Simulation summary

Compound & Space group & Method & DOS(E$_F$) [per eV per atom] \\
\hline
AgPdTe4 & P2/m & r2SCAN+rVV10 & 0.47 \\
LaPt$_4$Ge$_{12}$ & Im$\bar{3}$, cubic & DFT (r2SCAN) & 0.59 \\
La8Co2Ru & C2/m & DFT (r2SCAN) & 0.83 \\
Rh$_3$AuB & R$\bar{3}$m, rhombohedral & DFT (r2SCAN) & 0.81 \\